Computed values

Ba2Ca(BO3)2 (C2/m, no. 12); DFT-PBE; net magnetisation: 0.00 μB per formula unit
Sr2CoCuP2 (P-6m2); DFT-r2SCAN; net moment: 0.00 μB/formula unit
K2Cu3FeS4 (C222, no. 21); DFT-r2SCAN; magnetic moment per formula unit: 0.00 μB
BaZn2BeO4 (I-42m); DFT-r2SCAN; magnetic moment: 0.00 μB/formula unit
HoFe3Zn2 (P6/mmm, no. 191); PBEsol+U (remark: another spin order may be lower); total spin moment: 9.18 μB per formula unit
IrZn2Ga (F-43m, no. 216); DFT-PBE; net magnetic moment: 0.00 μB/formula unit
FeCo4Al5 (P4/mmm); TM; magnetic moment: 0.21 μB per formula unit
SrCuTeO6 (P312, no. 149); DFT-r2SCAN; net moment: 0.00 μB/formula unit
KBa3POTe (I4mm); DFT-r2SCAN; net magnetic moment: 0.00 μB per formula unit
Ni2MnO4 (Imma); DFT-r2SCAN; total spin moment: 3.00 μB/formula unit
Ta2Fe3Al (P63/mmc, no. 194); DFT-r2SCAN; net magnetic moment: 0.00 μB/formula unit
PtNi4 (I4/m, no. 87); PBEsol+SOC; total magnetization per formula unit: 2.82 Bohr magnetons
MnBe3 (P4/mmm, no. 123); DFT-r2SCAN; magnetic moment: 0.00 μB per formula unit
B2 ScRh (Pm-3m, no. 221); DFT-r2SCAN; total spin moment per formula unit: 0.00 μB
zircon-type lanthanum phosphate; DFT-r2SCAN; net magnetic moment: 0.00 μB per formula unit
NaSrP (P-62m, no. 189); r2SCAN+rVV10; magnetic moment: 0.00 μB/formula unit
CeZrIn6 (P4/mmm); DFT-PBEsol (remark: the magnetic order is undecided); magnetic moment: 0.50 μB per formula unit
D019 MoCo3; TPSS (remark: other calculations of this phase find no net moment); total magnetic moment: 1.07 μB per formula unit
CaPdN (P4/nmm, no. 129); r2SCAN+rVV10; total magnetic moment: 1.0 μB per formula unit
Ba2InAs2F (I-42d); r2SCAN+rVV10; total magnetization per formula unit: 0.00 Bohr magnetons
C12H12Cl4CuN2 (P-1, no. 2); DFT (LDA) (remark: other calculations of this phase find no net moment); net moment per formula unit: 0.98 μB
MgPtAu (Pnma, no. 62); DFT-r2SCAN; total magnetization per formula unit: 0.00 Bohr magnetons
LaMoCrB6 (Imm2, no. 44); DFT-r2SCAN; magnetic moment per formula unit: 0.00 μB
L12 AlCo3; v2-sregTM; total spin moment per formula unit: 4.07 μB